Simulation summary

Calculations on AuIn6Bi2 [P2/m] with r2SCAN+rVV10 yield a volume of the conventional unit cell of 257.0 Å³ and a number of formula units Z of 1.

With PBEsol, we obtain for InNiGe [F-43m] a conventional cell volume of 206.1 Å³, a number of atoms in the cell of 12 and a volume per atom of 17.18 Å³.

Calculations on Tl2FeSe2 [Ibam] with HISS (remark: not the ground state) yield a unit cell volume (20 atoms) of 582.0 Å³.

Calculations on CaAgP [P-62m] with PET-OMat-S (machine-learned potential) yield a unit cell volume of 181.9 Å³, a number of atoms in the cell of 9 and a volume per atom of 20.22 Å³.

Calculations on NbNiAl2 [I-4m2] with PBEsol yield a unit cell volume of 115.7 Å³ and a number of formula units Z of 2.

Calculations on Li2GaAlO4 [C2/m] with revPBE+D3(BJ) yield a unit cell volume of 133.4 Å³ and a number of formula units Z of 2.

With r²SCAN, we obtain for Sn3Zn2CdS3Se3 [Cm] a volume of the unit cell (Z = 2) of 652.7 Å³.

With PBEsol, we obtain for Pd5Ag2Bi [I4/mmm] a volume of the unit cell (16 atoms) of 257.8 Å³.

With r²SCAN, we obtain for YSc2Mg3 [P4/mmm] a cell volume V (6 atoms) of 148.7 Å³.

With r²SCAN, we obtain for Ba2SrMoO6 [C2/m] a unit cell volume of 315.4 Å³ and a number of formula units Z of 2.

With r2SCAN+rVV10, we obtain for Ag2CuPdCl6 [P1] a unit cell volume (10 atoms) of 223.1 Å³.

Calculations on cubic perovskite SrTaO3 [Pm-3m] with r²SCAN yield a volume of the unit cell of 65.50 Å³ and a number of atoms in the cell of 5.